We ran PBEsol, quasi-harmonic to first order, at constant pressure, with the electrons' part, if any on ErMgZn2 in Fm-3m and found that its heat capacity at constant pressure at 300 K by PBEsol is 98.4 J/(mol K).
We ran PBEsol, quasi-harmonic to first order, at constant pressure, with the electrons' part, if any on B3 magnesium selenide (MgSe) and found that its heat capacity at constant pressure at 300 K by PBEsol is 46.2 J/(mol K). When MgSe (rock salt, Fm-3m) is measured, the heat capacity is 47.98 J/(mol K) (298 K).